DFT results

Task: estimate the DFT (LDA) result for moncheite (PtTe2).
Answer: volume of the conventional unit cell 71.24 Å³ and number of atoms in the cell 3

Q: What does PET-OMat-S (machine-learned potential) give for NbNi4 [Imma]?
A: The volume of the conventional unit cell is 242.2 Å³, the number of atoms in the cell is 20 and the volume per atom is 12.11 Å³.

Task: estimate the GFN1-xTB (tight binding) result for Ag [Cmcm].
Answer: volume of the conventional unit cell (4 atoms) 78.91 Å³ and volume per atom 19.73 Å³

Q: What does PET-OMAD-S+D3(BJ) (machine-learned potential) give for AlB5As6 [P-6m2]?
A: The volume of the conventional unit cell is 223.8 Å³, the number of atoms in the cell is 12 and the volume per atom is 18.65 Å³.

Q: What does HSEsol give for CuSe3Br [Pmna]?
A: The volume of the conventional unit cell (Z = 4) is 496.8 Å³.

Q: What does HISS give for Cd2HgMgSSe3 [Pm]?
A: The volume of the conventional unit cell is 216.5 Å³ and the number of formula units Z is 1.

Q: What does SOGGA give for Sc2O2ClBr [P4mm]?
A: The volume of the conventional unit cell is 102.5 Å³ and the number of formula units Z is 1.

Task: estimate the DFT-PBE result for Er2Cr2Al [C2/c].
Answer: volume of the conventional unit cell 421.6 Å³ and number of atoms in the cell 20